Compound & Symmetry & System & Method & Result \\
\hline
GdYO3 & Pnma & - & r²SCAN & hole effective mass along [010] 3.2 mₑ; a-axis hole mass m_h,a 5.1 mₑ; hole effective mass along c 5.2 mₑ \\
BaScO3 & Pm-3m & (110) surface & r²SCAN & surface energy σ 0.64 J m⁻² \\
monoclinic MnNi4Ge & C2/m, no. 12 & - & r²SCAN & formation energy per atom -0.20 eV per atom \\
rhombohedral Sn3Ge12Si & R3m, no. 160 & (0001) in-plane biaxial strain of -1.6% & SevenNet-l3i5 (machine-learned potential) & cell volume per atom 25.1 Å3/atom \\